First-principles data

Within HSE06+D3, PdPt₂S₆ (space group P3̄1m) is found to have a density of 7.65 g cm⁻³ and a decomposition energy (negative if stable) of 64 meV per atom.
Within DFT (r2SCAN), Er₇Ir₂Po₂ (space group Imm2) is found to have a density of 11.10 g cm⁻³, a decomposition energy (negative if stable) of -19 meV per atom and a DOS(E_F) of 0.61 per eV per atom.
NaAgFeF₆ (space group C2) was studied in r2SCAN+U, where its density equals 4.00 g cm⁻³.
WC-type CrC (space group P6̄m2) was studied in DFT (PBE), where its density equals 6.42 g cm⁻³, its atomisation energy per atom equals 6.02 eV per atom and its DOS(E_F) equals 0.33 per eV per atom.
Within DFT (r2SCAN), Cu6GaAl (space group P4/mmm) is found to have a density of 8.22 g cm⁻³, a decomposition energy (negative if stable) of 9 meV per atom, an atomisation energy per atom of 3.87 eV per atom and a DOS(E_F) of 0.30 per eV per atom.
Within DFT (r2SCAN), Li₂Ba₄Bi₃ (space group I4/mmm) is found to have a density of 5.98 g cm⁻³, a decomposition energy (negative if stable) of 18 meV per atom, an atomisation energy per atom of 3.03 eV per atom and a DOS(E_F) of 0.17 per eV per atom.
Within DFT (r2SCAN), SrCo₂H₆ (space group P4/mmm) is found to have a density of 4.28 g cm⁻³, a decomposition energy (negative if stable) of 191 meV per atom, an atomisation energy per atom of 2.90 eV per atom and a DOS(E_F) of 0.09 per eV per atom.
SrSiP2 (space group I-42d) was studied in r2SCAN+rVV10, where its density equals 3.25 g cm⁻³, its decomposition energy (negative if stable) equals 14 meV per atom and its atomisation energy per atom equals 4.30 eV per atom.